Simulation summary

AM05 predicts that Ca2AgCuAs2 [P-6m2] has a volume of the unit cell (6 atoms) of 123.9 Å³.
DFT (r2SCAN) gives Zr4MoN5 [R-3m] a volume of the unit cell (hexagonal axes, Z = 3) of 349.9 Å³.
r2SCAN+U predicts that NaFeF6 [R-3, rhombohedral] has a volume of the unit cell (hexagonal axes) of 314.9 Å³, a number of atoms in the cell of 24 and a volume per atom of 13.12 Å³.
DFT-PBE gives WO3 [Pm-3m] a volume of the unit cell (Z = 1) of 55.20 Å³ and a volume per atom of 13.80 Å³.
r2SCAN+rVV10 gives SrPd4O8 [R-3m, rhombohedral] a volume of the unit cell (hexagonal axes, Z = 3) of 578.0 Å³.
DFT-PBEsol gives BeGeAs2 [R3m, rhombohedral] a volume of the unit cell (hexagonal axes, Z = 3) of 235.1 Å³.
DFT (r2SCAN) gives SrCuSb2 [Pnma] a volume of the unit cell (Z = 4) of 426.9 Å³.
DFT-PBE gives RhPd8As [C2/m, monoclinic] a volume of the unit cell (Z = 4) of 612.0 Å³.
rev-vdW-DF2 predicts that Hf2Zr2Se7Te [Pm, monoclinic] has a volume of the unit cell (12 atoms) of 308.5 Å³.
SevenNet-l3i5 (machine-learned potential) predicts that SnSi2Ge3 [P3m1, trigonal] has a volume of the unit cell (Z = 1) of 145.0 Å³.
PET-OMAD-S (machine-learned potential) predicts that Hf3Ge [Pm-3n, cubic] has a volume of the unit cell (Z = 2) of 155.5 Å³.
DFT-PBEsol predicts that LaMn2SiN [Cmcm, orthorhombic] has a volume of the unit cell of 288.0 Å³, a number of atoms in the cell of 20 and a volume per atom of 14.40 Å³.
DFT (LDA) gives Ag4STe [R-3m, rhombohedral] a volume of the unit cell (hexagonal axes) of 376.3 Å³, a number of formula units Z of 3 and a volume per atom of 20.91 Å³.
r2SCAN+U predicts that Ba2CrF6 [P-1, triclinic] has a volume of the unit cell of 277.7 Å³ and a number of atoms in the cell of 18.
HSEsol predicts that potassium azide [R-3m, rhombohedral] has a volume of the unit cell (hexagonal axes, 12 atoms) of 240.2 Å³.
PET-OMat-S (machine-learned potential) predicts that BaSrInVO6 [F-43m] has a volume of the unit cell (40 atoms) of 541.2 Å³ and a volume per atom of 13.53 Å³.
r2SCAN+rVV10 gives NaPbOCl [P4/nmm, tetragonal] a volume of the unit cell of 206.4 Å³ and a number of formula units Z of 2.
DFT-PBEsol gives Rb4AuI3 [Cmmm, orthorhombic] a volume of the unit cell of 747.4 Å³ and a number of atoms in the cell of 16.
PET-OMAD-S (machine-learned potential) gives wurtzite cadmium selenide a volume of the unit cell (4 atoms) of 112.6 Å³.
MACE-MPA-0 (machine-learned potential) gives YScAl2O6 [I-42m] a volume of the unit cell (Z = 2) of 199.0 Å³ and a volume per atom of 9.949 Å³.
DFT (r2SCAN) predicts that Na2GeTeO6 [P21/c] has a volume of the unit cell of 206.8 Å³ and a number of formula units Z of 2.
PET-OMAD-S+D3(BJ) (machine-learned potential) predicts that ε-indium monoselenide has a volume of the unit cell (Z = 4) of 218.6 Å³ and a volume per atom of 27.32 Å³.
PET-OMat-S (machine-learned potential) gives BaAg2GeS4 [I222, orthorhombic] a volume of the unit cell (16 atoms) of 395.0 Å³.
r2SCAN+U gives NiMnUO6 [P312] a volume of the unit cell of 98.01 Å³ and a number of atoms in the cell of 9.